First-principles data

Task: estimate the r²SCAN+rVV10 shifted to the HSE06 gap result for C11H16N6O6 (No. 2).
Answer: real part of the refractive index at 589 nm with the electric field 18° off the a axis 1.48, principal refractive index at 589 nm (18° from b) 1.85 and refractive index (589 nm, 8° from c) 1.92